Hf4CN in Cmmm / optB88-vdW (remark: doubtful: it includes the strain energy of another functional's geometry) / energy of formation: -1.10 eV/atom
Sb3N5 in C2/c / PET-MAD-S 1.6 (machine-learned potential) / energy of formation: 0.89 eV/atom